MgRh2Zn2 (C2/m) / DFT-r2SCAN / ΔE_hull 93 meV atom⁻¹ / cohesion energy 3.48 eV per atom / DOS at the Fermi level 0.46 per eV per atom / unrenormalised electronic heat capacity coefficient 5.45 mJ/(mol K²) / crystal density 8.41 g/cm3
La₈SiTe₄S₃ (R3̄m) / r2SCAN+rVV10 / ΔE_hull 13 meV atom⁻¹ / cohesion energy 5.59 eV per atom / DOS at the Fermi level 0.47 per eV per atom / unrenormalised electronic heat capacity coefficient 17.6 mJ/(mol K²) / crystal density 6.03 g/cm3 / E_form (SOC) -1.970 eV per atom
Y₂C₂Se (C2/c) / DFT-r2SCAN / ΔE_hull 33 meV atom⁻¹ / cohesion energy 6.31 eV per atom / DOS at the Fermi level 0.25 per eV per atom / unrenormalised electronic heat capacity coefficient 3.00 mJ/(mol K²) / crystal density 5.10 g/cm3
CuMnP₂O₈ (P2₁/m) / r2SCAN+U / ΔE_hull 52 meV atom⁻¹ / DOS at the Fermi level 0.10 per eV per atom / unrenormalised electronic heat capacity coefficient 2.8 mJ/(mol K²) / crystal density 3.52 g/cm3
RhNiHfMg (F4̄3m) / DFT-r2SCAN / ΔE_hull 68 meV atom⁻¹ / cohesion energy 5.12 eV per atom / DOS at the Fermi level 0.61 per eV per atom / unrenormalised electronic heat capacity coefficient 5.72 mJ/(mol K²) / crystal density 9.84 g/cm3 / E_form (SOC) -0.579 eV per atom
YCoSi2 (Cmcm) / DFT-r2SCAN / ΔE_hull 0.0 meV atom⁻¹ / cohesion energy 5.29 eV per atom / DOS at the Fermi level 0.44 per eV per atom / unrenormalised electronic heat capacity coefficient 4.16 mJ/(mol K²) / crystal density 5.26 g/cm3
Ti2VPd (P4/mmm) / DFT-r2SCAN / ΔE_hull 0.0 meV atom⁻¹ / cohesion energy 4.88 eV per atom / DOS at the Fermi level 0.84 per eV per atom / unrenormalised electronic heat capacity coefficient 7.88 mJ/(mol K²) / crystal density 6.84 g/cm3
RhFeCeSi₂ (I4̄m2) / DFT-r2SCAN / ΔE_hull 15 meV atom⁻¹ / cohesion energy 5.49 eV per atom / DOS at the Fermi level 0.67 per eV per atom / unrenormalised electronic heat capacity coefficient 7.85 mJ/(mol K²) / crystal density 7.19 g/cm3
SnAu₁₄Pd (Amm2) / DFT-r2SCAN / ΔE_hull 28 meV atom⁻¹ / cohesion energy 3.49 eV per atom / DOS at the Fermi level 0.29 per eV per atom / unrenormalised electronic heat capacity coefficient 11.0 mJ/(mol K²) / crystal density 17.55 g/cm3 / E_form (SOC) -0.033 eV per atom
Nb₃Ti₂Hf (P1̄) / DFT-r2SCAN / ΔE_hull 64 meV atom⁻¹ / cohesion energy 5.78 eV per atom / DOS at the Fermi level 1.34 per eV per atom / unrenormalised electronic heat capacity coefficient 18.96 mJ/(mol K²) / crystal density 8.31 g/cm3 / E_form (SOC) 0.051 eV per atom
V₄TaTi (F4̄3m) / DFT-r2SCAN / ΔE_hull 77 meV atom⁻¹ / cohesion energy 5.22 eV per atom / DOS at the Fermi level 1.81 per eV per atom / unrenormalised electronic heat capacity coefficient 25.62 mJ/(mol K²) / crystal density 8.07 g/cm3 / E_form (SOC) -0.002 eV per atom
YScPd4Al2 (P-6m2) / DFT-r2SCAN / ΔE_hull 23 meV atom⁻¹ / cohesion energy 4.91 eV per atom / DOS at the Fermi level 0.57 per eV per atom / unrenormalised electronic heat capacity coefficient 10.64 mJ/(mol K²) / crystal density 7.14 g/cm3
GaLa₄SeS₂ (P2/m) / r2SCAN+rVV10 / ΔE_hull 47 meV atom⁻¹ / cohesion energy 5.54 eV per atom / DOS at the Fermi level 0.50 per eV per atom / unrenormalised electronic heat capacity coefficient 9.44 mJ/(mol K²) / crystal density 5.81 g/cm3
Pt₃Ir₂Rh₃ (Immm) / DFT-r2SCAN / ΔE_hull 35 meV atom⁻¹ / cohesion energy 5.95 eV per atom / DOS at the Fermi level 1.22 per eV per atom / unrenormalised electronic heat capacity coefficient 22.96 mJ/(mol K²) / crystal density 18.4 g/cm3 / E_form (SOC) -0.011 eV per atom
AuPt₂Y (P4/mmm) / DFT-r2SCAN / ΔE_hull 16 meV atom⁻¹ / cohesion energy 5.69 eV per atom / DOS at the Fermi level 0.20 per eV per atom / unrenormalised electronic heat capacity coefficient 1.92 mJ/(mol K²) / crystal density 15.75 g/cm3 / E_form (SOC) -0.934 eV per atom
FeMgSr₂O₆ (Fm3̄m) / r2SCAN+U / ΔE_hull 57 meV atom⁻¹ / DOS at the Fermi level 0.26 per eV per atom / unrenormalised electronic heat capacity coefficient 6.1 mJ/(mol K²) / crystal density 5.04 g/cm3